Si<sub>2</sub>N<sub>2</sub>O(110) with a Nb(110) overlayer, fit 2 / r2SCAN+rVV10 / shortest distance across the interface 2.09 Å / potential step due to the interface dipole 0.0699 eV
cubic C(110) with an Al<sub>2</sub>TiO<sub>5</sub>(010) overlayer / r2SCAN+rVV10 / shortest distance across the interface 1.41 Å
GdVO<sub>4</sub>(110) with a Mg(10-10) overlayer / r2SCAN+rVV10 / shortest distance across the interface 2.02 Å / potential step due to the interface dipole -0.99 eV
NaTmS<sub>2</sub>(0001) with a Ru<sub>7</sub>B<sub>3</sub>(0001) overlayer / r2SCAN+rVV10 / shortest distance across the interface 2.55 Å / potential step due to the interface dipole 3.49 eV